DFT results

We ran GFN1-xTB (tight binding) on tetragonal As3In4P (P-4m2, #115) and found that its unit cell volume (8 atoms) is 221.5 Å³.
When monoclinic AgAu3Cu2Sn2 (Pm, #6) is calculated with WC, the unit cell volume is 139.3 Å³, the number of atoms in the cell is 8 and the volume per atom is 17.41 Å³.
When Lu2TcO5 (C2/m) is calculated with DFT-r2SCAN, the unit cell volume is 404.8 Å³ and the number of formula units Z is 4.
When tetragonal AgB2CuS4 (I-4, #82) is calculated with PET-OMat-S+D3(BJ) (machine-learned potential), the unit cell volume is 236.0 Å³ and the number of atoms in the cell is 16.
We ran DFT-PBE on orthorhombic O3P2 (Pccn, #56) and found that its unit cell volume (20 atoms) is 306.2 Å³.
We ran vdW-DF2 on monoclinic BrCl5CoNi2 (Cm, #8) and found that its unit cell volume is 416.8 Å³ and its number of formula units Z is 2.
When tetragonal F2Mg (I-42d, #122) is calculated with DFT-r2SCAN, the unit cell volume is 616.7 Å³ and the number of atoms in the cell is 36.
When R-Nb2O5 (C2/m, #12) is calculated with PET-MAD-S 1.6 (machine-learned potential), the unit cell volume (Z = 2) is 196.2 Å³.
We ran DFT-PBEsol on scheelite-type NaO4Re and found that its unit cell volume (Z = 4) is 334.6 Å³.
We ran DFT-r2SCAN on orthorhombic Co6Fe5Ga (Immm, #71) and found that its unit cell volume is 275.6 Å³, its number of atoms in the cell is 24 and its volume per atom is 11.48 Å³.
We ran vdW-DF2 on CaC2-type LuC2 (I4/mmm) and found that its unit cell volume (Z = 2) is 82.68 Å³.
We ran DFT-r2SCAN on rhombohedral Al2Be15Fe2 (R-3m, #166) and found that its unit cell volume (hexagonal axes) is 490.8 Å³ and its number of formula units Z is 3.
When tetragonal CuInMg5 (P4/mmm, #123) is calculated with MACE-MPA-0 (machine-learned potential), the unit cell volume (7 atoms) is 150.7 Å³ and the volume per atom is 21.53 Å³.
When monoclinic GeO4Si (P21, #4) is calculated with DFT-PBE, the unit cell volume is 170.7 Å³ and the number of formula units Z is 2.
We ran r2SCANh on triclinic Bi7O48PdPtSc7Sr16 (P1, #1) and found that its unit cell volume (Z = 1) is 1079 Å³.
We ran DFT-r2SCAN on orthorhombic GdPtRhSi (Cmcm, #63) and found that its unit cell volume is 291.4 Å³ and its number of formula units Z is 4.